[DFT-r2SCAN] orthorhombic LaYIn₄ (Imm2): principal EFG component Vzz at the La site = 1.23 ×10²¹ V/m², EFG asymmetry parameter η at the La site = 0.62, unsigned quadrupole coupling constant (QCC) of La = 6.12 MHz, highest nuclear quadrupole resonance frequency of lanthanum = 1.26 MHz, principal EFG component Vzz at the Y site = -1.63 ×10²¹ V/m², EFG asymmetry parameter η at the Y site = 0.43
[DFT-r2SCAN] hexagonal BaNi₃Ag₂ (P6/mmm): principal EFG component Vzz at the Ba site = 7.71 ×10²¹ V/m², EFG asymmetry parameter η at the Ba site = 0.00, unsigned quadrupole coupling constant (QCC) of Ba = 44.0 MHz, highest nuclear quadrupole resonance frequency of barium = 22.0 MHz, principal EFG component Vzz at the Ni site = 1.60 ×10²¹ V/m², EFG asymmetry parameter η at the Ni site = 0.59
[DFT-r2SCAN] tetragonal Ag₂InSn (P4/mmm): principal EFG component Vzz at the Ag site = 0.67 ×10²¹ V/m², EFG asymmetry parameter η at the Ag site = 0.11, principal EFG component Vzz at the In site = -0.19 ×10²¹ V/m², EFG asymmetry parameter η at the In site = 0.00, unsigned quadrupole coupling constant (QCC) of In = 3.59 MHz, highest nuclear quadrupole resonance frequency of indium = 0.599 MHz
[r2SCAN+rVV10] CsLaTeCl2 (Cmcm): principal EFG component Vzz at the Cs site = 4.97 ×10²¹ V/m², EFG asymmetry parameter η at the Cs site = 0.97, unsigned quadrupole coupling constant (QCC) of Cs = 0.412 MHz, highest nuclear quadrupole resonance frequency of cesium = 0.079 MHz, principal EFG component Vzz at the La site = -14.8 ×10²¹ V/m², EFG asymmetry parameter η at the La site = 0.00
[DFT-r2SCAN] rhombohedral Pd₄Cu₂Ag (R-3m): principal EFG component Vzz at the Cu site = -1.85 ×10²¹ V/m², EFG asymmetry parameter η at the Cu site = 0.00, unsigned quadrupole coupling constant (QCC) of Cu = 9.84 MHz, highest nuclear quadrupole resonance frequency of copper = 4.92 MHz, principal EFG component Vzz at the Ag site = -2.44 ×10²¹ V/m², EFG asymmetry parameter η at the Ag site = 0.00
[r2SCAN+rVV10] C9H14BrNO (Cc): principal EFG component Vzz at the O site = 24.5 ×10²¹ V/m², EFG asymmetry parameter η at the O site = 0.44, unsigned quadrupole coupling constant (QCC) of O = 15.2 MHz, highest nuclear quadrupole resonance frequency of oxygen = 4.39 MHz, principal EFG component Vzz at the N site = 3.72 ×10²¹ V/m², EFG asymmetry parameter η at the N site = 0.47
[DFT-r2SCAN] tetragonal AgAu₂Zn₂ (P4/mbm): principal EFG component Vzz at the Ag site = 6.46 ×10²¹ V/m², EFG asymmetry parameter η at the Ag site = 0.00, principal EFG component Vzz at the Zn site = 4.00 ×10²¹ V/m², EFG asymmetry parameter η at the Zn site = 0.65, unsigned quadrupole coupling constant (QCC) of Zn = 11.8 MHz, highest nuclear quadrupole resonance frequency of zinc = 3.31 MHz
[DFT-r2SCAN] Al3RhS6 (R-3): principal EFG component Vzz at the Rh site = -0.52 ×10²¹ V/m², EFG asymmetry parameter η at the Rh site = 0.00, principal EFG component Vzz at the S site = 8.44 ×10²¹ V/m², EFG asymmetry parameter η at the S site = 0.77, unsigned quadrupole coupling constant (QCC) of S = 14.2 MHz, highest nuclear quadrupole resonance frequency of sulfur = 7.75 MHz